First-principles data

Zr2Ti [Pnma]
functional: r2SCAN
spectral extent of optical hyperbolicity: 0.00 eV
⟨ε2^inter⟩ (800–2500 nm): 56

MoTi [Cmmm]
functional: r2SCAN
spectral extent of optical hyperbolicity: 0.00 eV
⟨ε2^inter⟩ (800–2500 nm): 43

SrPd2SnP [P4/nmm]
functional: r2SCAN
spectral extent of optical hyperbolicity: 0.00 eV
⟨ε2^inter⟩ (800–2500 nm): 24

CoCuGe [P4/nmm]
functional: r2SCAN
spectral extent of optical hyperbolicity: 0.00 eV
⟨ε2^inter⟩ (800–2500 nm): 40

BaCuGa6 [P4/mmm]
functional: r2SCAN
spectral extent of optical hyperbolicity: 0.00 eV
⟨ε2^inter⟩ (800–2500 nm): 38

NiCuSi [P21/m]
functional: r2SCAN
spectral extent of optical hyperbolicity: 0.00 eV
⟨ε2^inter⟩ (800–2500 nm): 36

AuLa4SSe2 [P2/m]
functional: r2SCAN+rVV10
spectral extent of optical hyperbolicity: 0.00 eV
⟨ε2^inter⟩ (800–2500 nm): 25

AgPdSn [P4/nmm]
functional: r2SCAN
spectral extent of optical hyperbolicity: 0.00 eV
⟨ε2^inter⟩ (800–2500 nm): 23

Zr6MnAu2 [P-62m]
functional: r2SCAN
spectral extent of optical hyperbolicity: 0.00 eV
⟨ε2^inter⟩ (800–2500 nm): 52

Ag5PtY6 [Cmmm]
functional: r2SCAN
spectral extent of optical hyperbolicity: 0.00 eV
⟨ε2^inter⟩ (800–2500 nm): 28

Cu2IrY6 [Immm]
functional: r2SCAN
spectral extent of optical hyperbolicity: 0.00 eV
⟨ε2^inter⟩ (800–2500 nm): 33

CaN6Y3Zr2 [C2/m]
functional: r2SCAN
spectral extent of optical hyperbolicity: 0.00 eV
⟨ε2^inter⟩ (800–2500 nm): 1.2